First-principles data

Formula & Space group & Method & n$_∞$ & Optical dielectric constant & Optical constant n at 589 nm & Optical anisotropy Δn in the long-wavelength limit & Optical birefringence at 589 nm & V$_d$ \\
\hline
Gd4 Li4 Rb2 S9 & No. 12 & r2SCAN shifted to the HSE06 gap & 2.19 & 4.80 & 2.30 & 0.069 & 0.084 & 15 \\